Calculated properties

Cr1 Cs2 Fe1 S4 (Fddd) by r²SCAN + SOC → orbital moments (spins along c, Cr) -0.024 μB, orbital moments (spins along b, Cr) -0.023 μB
Co2AuAl4 (Imm2) by r²SCAN+rVV10 → density of states within about 0.2 eV of the Fermi level 0.452 states/eV per atom